DFT results

Ca2LaNi4Ga2 [C2/m]
functional: DFT-r2SCAN
D(EF): 0.59 per eV per atom

Zr₃Se₂Te₄ [P-3m1]
functional: rev-vdW-DF2
computed band gap: 0.00 eV

AgAlSiTe₄ [I-4]
functional: r²SCAN+rVV10
V/N: 30.4 A^3/atom

CsH₂TeCl₈ [P-1]
functional: r²SCAN+rVV10
Fermi-level DOS projected onto H 1s orbitals (per eV per H atom): 0.002
Fermi-level DOS projected onto Te 5s orbitals (per eV per Te atom): 1.74
Fermi-level DOS projected onto Te 5p orbitals (per eV per Te atom): 0.005
Fermi-level DOS projected onto Cl 3p orbitals (per eV per Cl atom): 0.82